First-principles data

MgMo₂O₄ [Fd-3m], element: Mo | PBEsol+U+V (U and V by linear response) | largest moment of an atom by PBEsol+U+V: 1.73 μB